Calculations on LiCu4PAs2 (P4/mmm) with PET-OMAD-S (machine-learned potential) yield a conventional cell volume (Z = 1) of 150.0 Å³.

Calculations on V2Pd3 (Cmcm) with GGA-PBEsol yield a conventional cell volume of 276.9 Å³ and a number of formula units Z of 4.

Calculations on cadmium(II) telluride (P63/mmc) with DFT-LDA yield a conventional cell volume (Z = 2) of 106.9 Å³ and a volume per atom of 26.73 Å³.

Calculations on Sn2AsSe (R-3m) with DFT-LDA yield a conventional cell volume (hexagonal axes, 12 atoms) of 288.3 Å³.